At the r2SCAN+rVV10 level, Na5EuTaAs4 [Cc] shows a nearest neighbours (Ta–As) of 2.46 Å, a nearest neighbours (Na–As) of 2.88 Å and a nearest neighbours (Eu–As) of 3.02 Å.
At the r2SCAN with HSE06 band edges level, Al on Ge's site in Zn2GeSiP4 [I-4] (in the growth that favours it most) shows a formation energy with Fermi level in mid gap of 0.00 eV.
At the r2SCAN+rVV10 level, rhombohedral CaBi2Se4 [R-3m] shows a bulk over shear modulus of 1.63, a longitudinal sound speed of 3.19 km/s, a transverse sound speed of 1.86 km/s, a mean sound speed of 2.06 km/s, a Debye temperature of 201 K and a minimum lattice thermal conductivity of 0.41 W/(m K).
At the r²SCAN level, the Ti3Au/Si (111) contact shows an interface energy of -0.12 J/m².
According to HSE, the (110) facet of cubic YScInAl [F-43m] (slab thickness = 7.5 Å) (remark: doubtful: it includes the strain energy of another functional's geometry) has a surface energy of 1.09 J/m2.
At the HSE level, the (100) facet of triclinic K2Mn(SO4)2·2H2O [P-1] (O termination above O, O and H, from the bulk band edges) shows a surface ionization energy of 6.66 eV.
At the PET-OMAD-S (machine-learned potential) level, cubic YAuAgIn [F-43m] shows a formation energy of -0.58 eV/atom.
According to GGA-PBEsol, tetragonal Hf2Nb2Ga [I4/mmm] has a formation energy of -0.23 eV/atom.